DFT results

Formula & Symmetry & Functional & Remark & top zone-centre optical mode [cm⁻¹] \\
\hline
Sn2Pd2Y & P4/nmm & r²SCAN & without LO-TO splitting & 224 \\